DFT results

formula, space group, theory, conventional cell volume (24 atoms) [Å³]
InGaAs2, Cm, MACE-MPA-0 (machine-learned potential), 643.8